double perovskite Sr<sub>2</sub>ScSbO<sub>6</sub> [P2<sub>1</sub>/c], Vac<sub>O</sub> (q = 0) center by r2SCAN => total magnetic moment change ΔM upon vacancy formation 0.00 μ_B
Mg<sub>30</sub>ZnTiO<sub>32</sub> [P4/mmm] by r2SCAN+U => valence band edge splitting ΔE<sub>v</sub> between spin channels 3.81 eV, conduction band edge splitting ΔE<sub>c</sub> between spin channels 0.04 eV
NiRhAl<sub>2</sub> [P4/mmm] by AM05 => lowest optical phonon frequency at Γ (imaginary shown as negative) 127.3 cm-1
Ti3SnO [Pm-3m] by r2SCAN (remark: metallic, and in good metals electrons carry most of the heat) => ratio of bulk to shear moduli (K/G) 1.80, longitudinal sound velocity 6.18 km s⁻¹, S-wave velocity V<sub>S</sub> 3.49 km s⁻¹, average sound speed v<sub>avg</sub> 3.88 km s⁻¹, Debye temperature 470 K, κ<sub>ph</sub>,min 1.2 W/mK
Sr<sub>3</sub>W<sub>2</sub>N<sub>6</sub> [I4/mmm] by r2SCAN => plasma frequency 2.15 eV, root-mean-square Fermi velocity 5.14 ×10⁵ m/s, product of resistivity and mean free path 66.1 ×10⁻¹⁶ Ω m², lowest Drude plasma frequency 0.08 eV, maximum plasma frequency 2.63 eV, resistivity × MFP along the best axis 44.1 ×10⁻¹⁶ Ω m²
SbS<sub>2</sub> [C2/m] by r2SCAN+rVV10 => 44 component of the elastic stiffness tensor in Voigt notation 15.4 GPa, 55 component of the elastic stiffness tensor in Voigt notation 15.4 GPa, 66 component of the elastic stiffness tensor in Voigt notation 33.9 GPa, 15 component of the elastic stiffness tensor in Voigt notation -5.4 GPa, 25 component of the elastic stiffness tensor in Voigt notation -0.1 GPa, 35 component of the elastic stiffness tensor in Voigt notation -5.3 GPa
CuBeO2 [P-4m2] by r2SCAN+U => mean atomic volume 8.7 Å3/atom
chalcopyrite CuGaTe<sub>2</sub>, Ni<sub>Cu</sub> center by r2SCAN+rVV10 with HSE06 band edges => (+1/0) level relative to the valence band maximum 0.29 eV, donor ionization energy (+1/0) 1.10 eV, acceptor ionization energy (0/-1) 0.80 eV, (0/-1) level's depth below the conduction band minimum 0.60 eV
Re<sub>20</sub>Zn<sub>3</sub>Al<sub>7</sub> [Cmmm] by r2SCAN+rVV10 => r2SCAN+rVV10 work of adhesion to MgO(001) 2.82 J/m², wetting ratio with the (001) surface of MgO calculated using r2SCAN with rVV10 nonlocal correlation 0.49
Y<sub>4</sub>Ti<sub>4</sub>Sn<sub>3</sub>Ge [I4mm] by HSE06 => electronic DOS in a window of about ±0.4 eV centered on the Fermi energy 0.411 states/eV per atom, spin polarization near the Fermi level -18.30 %, largest atomic spin magnetic moment 0.934 μ_B
molybdenite (MoS<sub>2</sub>) [P6<sub>3</sub>/mmc], Se<sub>S</sub> center, Δμ at the growth limit of lowest defect ΔH<sub>f</sub> by r2SCAN+rVV10 with HSE06 band edges => energy of defect formation with the Fermi level at the gap centre 0.01 eV
Sr3Cu4O8 [P21/c], temperature: 300 by Boltzmann equation in PET-OMat, on a structure that the potential relaxed and DFT didn't (remark: without scattering by spins) => average lattice thermal conductivity at 300 K from the Boltzmann transport equation with a machine-learned potential 2.57 W/mK, largest principal value of the lattice thermal conductivity tensor at 300 K (machine learning interatomic potential, phonon BTE) 3.92 W/mK, κ<sub>L</sub> along the lowest-κ direction at 300 K (MLIP, BTE) 1.48 W/mK, ratio of maximum to minimum directional lattice thermal conductivity at 300 K from the Boltzmann transport equation with a machine learning interatomic potential 2.65, mean lattice contribution to the thermal conductivity at 300 K with all elements monoisotopic (Boltzmann equation, machine-learnt potential) 2.58 W/mK, κ<sub>ph</sub>(300 K) along a from Boltzmann transport with a machine-learned force field 2.79 W/mK
TiAgAl2 [P4/mmm] by r2SCAN => 11 component of the elastic stiffness tensor in Voigt notation 189 GPa, 12 component of the elastic stiffness tensor in Voigt notation 82.2 GPa, 13 component of the elastic stiffness tensor in Voigt notation 90.5 GPa, 33 component of the elastic stiffness tensor in Voigt notation 167 GPa, 44 component of the elastic stiffness tensor in Voigt notation 83.1 GPa, 66 component of the elastic stiffness tensor in Voigt notation 82.7 GPa
amorphous Ga48In28Sn24 oxide by r2SCAN+rVV10 (remark: a learned potential made the glass; this method failed its lab check; its conductivities tend to be low) => vibrational thermal conductivity at 600 K in the Allen–Feldman model 0.959 W/mK
Li<sub>4</sub>Sr<sub>3</sub>Si<sub>2</sub>N<sub>6</sub> [C2/m], electrons in the conduction band by HSE06 with spin–orbit coupling => maximum PF/τ at 300 K 6.9 ×10¹⁰ W/(m K² s), maximum PF/τ at 600 K 17 ×10¹⁰ W/(m K² s), maximum PF/τ at 900 K 30 ×10¹⁰ W/(m K² s)
(010) TaSn<sub>2</sub> surface [Fddd], Sn termination above Ta<sub>2</sub>Sn<sub>2</sub> by r2SCAN => surface energy γ 1.27 J/m²